DFT results

tetragonal NaTlZn2F6 [P4/mmm] | DFT-r2SCAN | splitting of the top two valence bands: 0.10 eV
melt-quenched amorphous magnesium aluminum boron silicon oxide (Al/(Mg+Al+B+Si) = 0.34, B/(Mg+Al+B+Si) = 0.14, Si/(Mg+Al+B+Si) = 0.08) | r2SCAN+rVV10 (remark: a learned potential made the glass; this method failed its lab check; its conductivities tend to be low) | AF thermal conductivity at 600 K: 1.48 W m⁻¹ K⁻¹
Hf2TaNb3N6 [R32] | DFT-HSE06 | mean density of states in a window of roughly ±0.4 eV centred on EF: 0.254 states/eV per atom
tetragonal Ti3RhZn2 [P4mm] | DFT-r2SCAN | Fermi-level DOS projected onto Ti 3d orbitals (per eV per Ti atom): 0.77 | Fermi-level DOS projected onto Rh 4d orbitals (per eV per Rh atom): 0.62 | Fermi-level DOS projected onto Zn 3d orbitals (per eV per Zn atom): 0.013
rhombohedral CaPd2Zn [R-3m] | DFT-r2SCAN | abs(CQ) for Pd: 132 MHz | max. NQR freq. (Pd): 39.7 MHz | EFG Vzz (Zn): 7.31 ×10²¹ V/m² | (Vxx − Vyy)/Vzz at the Zn site: 0.00 | abs(CQ) for Zn: 21.6 MHz | max. NQR freq. (Zn): 6.47 MHz
orthorhombic NbMo2W [Ama2] | DFT-HSE06 | heat of formation: 0.07 eV atom⁻¹
Cs2SrZn2S4 [C2/m] | DFT-PBEsol | softest optical mode frequency at q = 0 (negative if unstable): 45.43 cm^-1 | direction-averaged optical dielectric constant: 4.656 | direction-averaged n(0): 2.158
tetragonal Sr2Pd4As3 (100) [I-4m2], d_slab = 4.3 Å | DFT-PBEsol (remark: doubtful) | mean density of states in a window of roughly ±0.2 eV centred on EF: 0.706 states/eV per atom